Computed values

At the r²SCAN+rVV10 level, Ca5Po4Se in Immm shows an effective mass of holes in the a direction of 0.19 m0, an effective mass of holes in the c direction of 0.76 m0 and a hole eff. mass (b direction) of 0.76 m0.
At the GGA-PBEsol level, hexagonal La$_{2}$PdCuGe$_{2}$ (lanthanum palladium copper germanide) in P$\bar{6}$m2 (+2.4% axial strain along [1$\bar{1}$00] at fixed cross-section) shows a lowest optical-branch frequency at the BZ center (negative for an imaginary mode) of 20.49 cm-1.
According to r²SCAN+rVV10 with HSE06 band edges, the hexagonal MoSe$_{2}$(0001)/trigonal MgAl$_{2}$C$_{2}$(0001) interface, fit 2 has a VBM of MoSe$_{2}$ relative to MgAl$_{2}$C$_{2}$ of -0.726 eV and a CBM of MoSe$_{2}$ relative to MgAl$_{2}$C$_{2}$ of -1.85 eV.
According to HSE, monoclinic CaTiGe$_{2}$O$_{7}$ in C2 has a high-frequency relative permittivity of 3.64, a refractive index n of 1.91, a birefringence Δn of 0.041, a below-gap reflectance of 0.097 and an electronic contribution to the polarizability of 15.2 Å³ per formula unit.
At the GGA-PBEsol level, tetragonal NdVO$_{4}$ (neodymium vanadium oxide) in I4$_{1}$/amd shows a lattice parameter along the a axis of 7.280 Å and a lattice constant c of 6.369 Å. In experiments on it, a = 7.331, c = 6.436 Å (zircon, powder XRD Rietveld).
At the r²SCAN+SOC level, triclinic C$_{22}$H$_{30}$O$_{6}$S$_{2}$ in P$\bar{1}$ shows a valence-band spin splitting Δ$_{v}$ of 0.00 meV, a valence-band spin-splitting coefficient α of 0.00 eV Å, a conduction-electron spin splitting of 0.00 meV and a conduction-band spin-splitting constant α of 0.00 eV Å.
At the HSE level, rhombohedral RuCu$_{4}$ intermetallic in R$\bar{3}$m shows a cell volume per atom of 12.4 Å3/atom.
According to GGA-PBEsol, the (100) face of tetragonal FeRhCo$_{2}$ intermetallic in I$\bar{4}$m2 (7.2 Å thick film) has a calculated energy gap of 0.00 eV.
At the r²SCAN level, tetragonal CrMnNi$_{14}$ intermetallic in P4/mmm shows an E$_{f}$ of -0.02 eV atom⁻¹.
According to r²SCAN, In2S3 in R-3c has a mean Bader effective charge Q$_{B}$ of In of 1.46 e and a mean Bader effective charge Q$_{B}$ of S of -0.97 e.
At the PET-MAD-S 1.6 (machine-learned potential) level, trigonal Ag$_{2}$Au$_{2}$Sn intermetallic in P3m1 shows a lowest optical-branch frequency at the BZ center (negative for an imaginary mode) of 33.10 cm-1.
According to Boltzmann equation in r²SCAN+rVV10, with Cl's mass set to 126.9, tetragonal BiOCl in P4/nmm (temperature: 300, mass of: Cl, mass: 126.9) has a coherence fraction κ$_{C}$/(κ$_{P}$ + κ$_{C}$) at 300 K from r2SCAN BTE calculations with one element's mass modified of 4.00 %, a four-phonon scattering fraction for heat-carrying modes at 300 K from the Boltzmann transport equation with r2SCAN and an altered atomic mass for one element of 16.0 %, a mean free path above which phonons carry half of the heat at 300 K (Boltzmann transport equation, r²SCAN, altered mass for one element) of 22.2 nm, a r2SCAN phonon thermal conductivity in the a direction at 300 K from Boltzmann transport theory with one element's mass artificially altered of 5.25 W/m-K, a r2SCAN lattice thermal conductivity κ$_{lat}$ in the b direction at 300 K from the Boltzmann transport equation with one element's mass altered of 5.25 W/m-K and a c-axis lattice thermal conductivity at 300 K from the Boltzmann transport equation in r2SCAN with the atomic mass of one element altered of 1.16 W/m-K.